Sc₅As₄S (I4/m) / PBEsol / D(E) averaged from about 0.2 eV below to about 0.2 eV above E_F: 0.210 states/eV per atom / isotropic shear modulus μ (Hill approximation): 62.75 GPa / modulus of elasticity (Hill average): 154.5 GPa / elastic constant C11: 206.8 GPa / elastic constant C12: 50.10 GPa / elastic constant C13: 30.45 GPa
AlZnCa₆ (I4/mmm) / SG4 / D(E) averaged from about 0.2 eV below to about 0.2 eV above E_F: 0.829 states/eV per atom
AuTi₃N (Pm3̄m), +2% biaxial strain parallel to (001) / LDA / D(E) averaged from about 0.2 eV below to about 0.2 eV above E_F: 1.105 states/eV per atom / largest single-site spin moment (m_max): 0.000 μB
NiIr₂Ba (R3m) / WC / D(E) averaged from about 0.2 eV below to about 0.2 eV above E_F: 1.003 states/eV per atom / Fermi-surface average of v_F: 1.120 10⁵ m/s
TaPd2 (Immm), (100) surface, 4.3 Å film / r2SCAN+SOC / D(E) averaged from about 0.2 eV below to about 0.2 eV above E_F: 0.859 states/eV per atom
RhSb, (001) film, about 10 Å thick, with arsenic in place of the outermost antimony / r²SCAN (remark: doubtful) / D(E) averaged from about 0.2 eV below to about 0.2 eV above E_F: 0.449 states/eV per atom
Ni₅Pd (P6̄m2) / AM05+SOC / D(E) averaged from about 0.2 eV below to about 0.2 eV above E_F: 2.030 states/eV per atom / largest single-site spin moment (m_max): 0.698 μB / maximum on-site orbital magnetic moment (absolute value): 0.060 μB
Pt₂ScSi(110) slab (Cmcm), slab thickness = 6.9 Å / PBEsol / D(E) averaged from about 0.2 eV below to about 0.2 eV above E_F: 0.581 states/eV per atom
SrMgAg5 (I-4m2), +1% biaxial strain in the (001) plane, other dimensions held / r2SCAN-L / D(E) averaged from about 0.2 eV below to about 0.2 eV above E_F: 0.380 states/eV per atom
Ba2CoAuN (P4/mmm), +1% biaxial strain in the (001) plane, other dimensions held / PBEsol / D(E) averaged from about 0.2 eV below to about 0.2 eV above E_F: 0.467 states/eV per atom / strain-induced change in total energy: 1.867 meV atom⁻¹ / mean in-plane stress σ_∥ (positive = tensile): 1.401 GPa
Co₄NiNb (F4̄3m) / PBEsol / D(E) averaged from about 0.2 eV below to about 0.2 eV above E_F: 1.739 states/eV per atom / spin polarization P close to the Fermi level: -66.64 % / isotropic shear modulus μ (Hill approximation): 96.96 GPa / modulus of elasticity (Hill average): 255.5 GPa / elastic constant C11: 357.1 GPa / elastic constant C12: 171.9 GPa
Zr₂TiNb₂N₅ (R3m) / SCAN+rVV10 / D(E) averaged from about 0.2 eV below to about 0.2 eV above E_F: 0.370 states/eV per atom